Simulation summary

BiIrSe2 (space group R-3m), (0001) surface by r2SCAN+rVV10 => E_surf 0.60 J m⁻²
In31TcTe16Se32 (0 0 1) (space group Cm) by r2SCAN+rVV10 => E_surf 0.42 J m⁻²
Ca2AlSi (0 1 0) (space group Amm2), t_film = 11.1 Å by HISS (remark: doubtful: it includes the strain energy of another functional's geometry) => E_surf 0.93 J m⁻²
ZnAl2O4 spinel (1 0 0) (space group Fd-3m), terminated by half a layer of Zn, with 2 O beneath by r2SCAN => E_surf 1.71 J m⁻²